[r2SCAN+rVV10] Ga4SeS5 in P1, triclinic: cell volume V (10 atoms) = 219.4 Å³, volume per atom = 21.94 Å³
[HSE06] LaScAg2Cd2As4 in P3m1, trigonal: unit cell volume (20 atoms) = 453.8 Å³
[r²SCAN] Rh5Ge3 in Pbam: conventional cell volume = 226.9 Å³, number of atoms in the cell = 16
[PET-OMat-S (machine-learned potential)] In4Al3N2As5 in R3m, rhombohedral: conventional cell volume (hexagonal axes) = 955.8 Å³, number of atoms in the cell = 42
[GGA-PBEsol] layered hexagonal AlN in P63/mmc: unit cell volume = 39.08 Å³, number of atoms in the cell = 4, volume per atom = 9.770 Å³
[PET-OMAD-S (machine-learned potential)] W2Mo2P5As3 in Cm, monoclinic: unit cell volume = 367.5 Å³, number of atoms in the cell = 24
[HSE06] CaScLi2Ga2 in P-3m1, trigonal: unit cell volume = 125.5 Å³, number of formula units Z = 1
[r2SCAN+rVV10] Mn2TiSe6 in C2/m, monoclinic: unit cell volume (Z = 2) = 394.4 Å³